First-principles data

We ran r²SCAN+rVV10 on Fm-3m Fe3Al(111) on P6422 TaSi2(0001) and found that its work of interfacial separation is 4.58 J m-2, its minimum distance across the interface d_min is 2.28 Å and its contact potential difference Φ(film) − Φ(substrate) is -0.37 eV. We ran r²SCAN+rVV10 on α-Pt2Si(100)/trigonal Sm2O2S(01-11) (remark: this method failed a lab check: work of separation) and found that its work of interfacial separation is 1.13 J m-2. We ran r²SCAN+rVV10 on hexagonal Nb3Te4(10-10)/trigonal Te(10-10) (remark: this method failed a lab check: work of separation) and found that its work of interfacial separation is 1.05 J m-2. When Imma NiFe2O4(011) [spinel (111)] on Pnnm FeAs2(010) is calculated with r²SCAN+rVV10, the work of interfacial separation is 1.84 J m-2, the minimum distance across the interface d_min is 1.77 Å and the interface dipole barrier is 0.933 eV.